First-principles data

Q: What does r2SCAN+rVV10 give for the CaLaSb4 (001) surface [#65] (a half-occupied layer of Ca termination above 2 Sb)?
A: The surface energy is 0.65 J/m2.

Task: estimate the r2SCAN+rVV10 result for Zr5Te4 (100) [I4/m] on BN (0001) [P6_3/mmc].
Answer: shortest distance across 3.53 Å and interface dipole 0.08 eV

Q: What does r2SCAN give for the ZnScInS4 (011) surface [#74] (a half-occupied layer of In termination above Zn)?
A: The outer atoms move out from slab middle (In) is -0.42 Å.

Q: What does r2SCAN+SOC give for p-type carriers in BaAgAs [#194] (remark: The undoped crystal's own electrons and holes change the coefficient by 10 μV/K or more up to 10¹⁸ per cm³ at 600 K and up to 10¹⁹ at 900 K, and the second set's often at heavier doping and lower temperature too. Those values hang on the gap, and on giving electrons and holes the same relaxation time. r2SCAN usually makes a gap too narrow. HSE06 gives these bands a gap of 0.65 eV)?
A: The Seebeck coefficient at 600 K (doping 1e+18 per cm³) is 339 μV/K, the Seebeck coefficient at 600 K (doping 1e+19 per cm³) is 258 μV/K and the Seebeck coefficient at 600 K (doping 1e+20 per cm³) is 112 μV/K.